Calculated properties

r2SCAN+rVV10 gives SrSb2 (space group Pnma) a solar-weighted absorptance of an optically thick sample of 54 %, a visible transmittance T_vis at a film thickness of 10 nm of 24 %, a spectral width of the hyperbolic regime of 0.00 eV and an average interband ε₂ between 800 and 2500 nm of 11.
r2SCAN and PBEsol+U predicts that Ga4NbO8 (space group C2/m) has a highest longitudinal-optic (LO) polar mode frequency of 804 cm-1.
PET-OMat-S (machine-learned potential) predicts that a (10-11)-oriented surface of RhPd (space group P-3m1) (9.1 Å slab) has a surface energy of 1.82 J/m2.
r2SCAN gives a (0001)-oriented surface of La2Rh3Ir (space group R-3m) (top layer a half layer of Ir, then La) an outward shift δz of outer Ir atoms with respect to mid-slab of -0.12 Å.
r2SCAN+U gives CoGeTeO6 (space group P-31c) (calculated at 600 K) a phonon frequency below which 50% of the heat is carried of 79 cm-1 and a phonon frequency below which 90% of the heat is carried of 261 cm-1.
SOGGA gives Vac_Cu^× (6-fold site) in CaCu7O12 (space group Im-3) (40-atom simulation cell, with respect to the elemental phases) (remark: doubtful: it includes the strain energy of another functional's geometry) an E_f of 4.19 eV.
r2SCAN gives Ba2ScOsO6 (space group Fm-3m) an EFG Vzz (Ba) of 0.131 ×10²¹ V/m², a Ba-site field-gradient asymmetry parameter of 0.00, a Ba NQCC (absolute value) of 0.747 MHz, a highest Ba NQR frequency of 0.373 MHz, an EFG Vzz (Sc) of -0.20 ×10²¹ V/m² and a Sc-site field-gradient asymmetry parameter of 0.00.
r2SCAN predicts that a (111)-oriented surface of L21 Ru2FeSn (top layer a half layer of Fe, then Ru) has an outward shift δz of outer Fe atoms with respect to mid-slab of -0.27 Å.
HSE06 predicts that H_i in chalcopyrite silver indium diselenide has a charge-state transition level (0/+1) referenced to the VBM of 0.92 eV and a charge-state transition level (0/+1) under the CBM of 0.01 eV.
r2SCAN+rVV10 predicts that CsBeCl3 (space group C2/m) has a bulk/shear modulus ratio of 2.16, a vl of 2.97 km s⁻¹, a shear wave velocity of 1.59 km s⁻¹, an average sound speed v_avg of 1.77 km s⁻¹, a Debye temperature of 175 K and a κL,min of 0.38 W/mK.
r2SCAN predicts that zirconium-titanium-aluminum metallic glass (50 at.% Zr, 31 at.% Ti and 19 at.% Al) (remark: a learned potential made the glass; this method failed its lab check) has a total thermal conductivity (T = 100 K) of 1.90 W/mK, a total thermal conductivity (T = 150 K) of 2.68 W/mK, a total thermal conductivity (T = 200 K) of 3.42 W/mK, a total thermal conductivity (T = 250 K) of 4.15 W/mK, a total thermal conductivity (T = 400 K) of 6.34 W/mK and a total thermal conductivity (T = 500 K) of 7.82 W/mK.
r2SCAN + SOC predicts that Mg2Si2As3P (space group C2) has a 900 K thermoelectric power (TEP) without doping of -352 uV/K.
vdW-DF predicts that Ti2Ru (space group P-3m1) has a calculated Eg of 0.00 eV.
r2SCAN predicts that Hf3Cu4Si2 (space group P-62m) has a calculated band gap in the presence of spin-orbit coupling of 0.00 eV.
r2SCAN gives In3GaN4 (space group Cm) (remark: signs depend on the cell's orientation) a piezoelectric constant e31 of 0.55 C m⁻², a piezoelectric constant e32 of 0.05 C m⁻², a piezoelectric constant e33 of -0.52 C m⁻² and a piezoelectric constant e35 of 0.19 C m⁻².
r2SCAN predicts that Ca2Pt2GaGe3 (space group Cm) has an average partial charge on calcium by Bader partitioning of 1.39 e, an average partial charge on platinum by Bader partitioning of -1.31 e, an average partial charge on gallium by Bader partitioning of 0.18 e and an average partial charge on germanium by Bader partitioning of -0.11 e.
r2SCAN+U predicts that MnP2O7 (space group P21/c) has a magnetization M of 0.00 μB per atom.
HSE06 + SOC predicts that p-type conduction in HgZnO2 (space group R-3m) has a Seebeck coefficient at 600 K and a carrier concentration of 1e+18 cm⁻³ of 807 uV/K, a Seebeck coefficient at 600 K and a carrier concentration of 1e+19 cm⁻³ of 609 uV/K, a Seebeck coefficient at 600 K and a carrier concentration of 1e+20 cm⁻³ of 411 uV/K and a Seebeck coefficient at 600 K and a carrier concentration of 1e+21 cm⁻³ of 217 uV/K.
r2SCAN with HSE06 band edges predicts that the Ga2AsP(001)–V3Si interface (remark: this method failed a lab check: a barrier's change between two contacts on one III–V crystal; this method failed a lab check: a barrier's change between two nitrides or other such compounds on Si or Ge) has a barrier height ΦBn of 1.12 eV and a barrier height ΦBp of 0.689 eV.
r2SCAN+rVV10 predicts that C7H7N2O8Pr (space group P-1) has a formation enthalpy of -1.01 eV/atom.
N12 predicts that Zn_Ge in MnCo2Ge (space group Fm-3m) (substitution level 1/8) (remark: doubtful: it includes the strain energy of another functional's geometry) has a substitution energy E_sub of 1.02 eV.
r2SCAN+U gives a (001)-oriented surface of SrCaCrF7 (space group Pnma) (top layer Ca, then 2 F, from the bulk band edges) a VBM depth below vacuum of 5.29 eV.
r2SCAN+rVV10 gives Ba2In2Bi2As (space group C2/m) a reflectance (λ = 450 nm) of 48 %, a reflectance (λ = 550 nm) of 45 %, a reflectance (λ = 633 nm) of 51 % and a reflectance (λ = 650 nm) of 53 %.
HSE06 predicts that Si2BP (space group I-42d) has a calculated smallest direct band-gap energy Eg,dir of 0.95 eV and a calculated band gap in the presence of spin-orbit coupling of 0.94 eV.